Simulation summary

Formula	Symmetry	Functional	Result
Hf2SnSiO8	I-4m2	PET-OMAD-S (machine-learned potential)	unit cell volume 284.2 Å³; number of formula units Z 2
Ce2Zn17	R-3m	GGA-PBEsol	cell volume V (hexagonal axes, Z = 3) 886.9 Å³; volume per atom 15.56 Å³
SrMgF4	R-3m	GGA-PBEsol	volume of the conventional unit cell (hexagonal axes) 233.0 Å³; number of atoms in the cell 18
chalcopyrite ZnSiP2	I-42d	r2SCAN+D4	volume of the conventional unit cell 299.4 Å³; number of atoms in the cell 16
KMgP	P4/nmm	r²SCAN	unit cell volume 149.2 Å³; number of formula units Z 2
spinel Hf3N4	-	GGA-PBEsol	cell volume V 725.1 Å³; number of formula units Z 8; volume per atom 12.95 Å³
Na4TeO5	P-1	r²SCAN	cell volume V (Z = 2) 242.6 Å³
Rb2PbSi3O9	P63/m	r²SCAN	cell volume V 446.1 Å³; number of atoms in the cell 30; volume per atom 14.87 Å³
Sr5(BO3)3Br	C2221	r²SCAN	unit cell volume 1078 Å³; number of atoms in the cell 72
MgCdZn2Te4	P-4m2	r²SCAN	cell volume V (8 atoms) 251.8 Å³; volume per atom 31.47 Å³
HfSi5N8	I-4	PET-MAD-S 1.6 (machine-learned potential)	unit cell volume 292.7 Å³; number of formula units Z 2
Hf2MoN	Immm	r2SCAN+SOC	unit cell volume 128.5 Å³; number of formula units Z 2
Fe3Co3Pd2Ni4	Cm	EAM (force field)	volume of the conventional unit cell (24 atoms) 285.2 Å³; volume per atom 11.88 Å³
Rb2MnCl4	Pbam	r²SCAN	conventional cell volume 417.5 Å³; number of atoms in the cell 14
IrSn2	Fm-3m	vdW-DF-cx	unit cell volume 257.8 Å³; number of atoms in the cell 12
Ir3Co4	Immm	SevenNet-0 (machine-learned potential)	volume of the conventional unit cell 174.0 Å³; number of atoms in the cell 14; volume per atom 12.43 Å³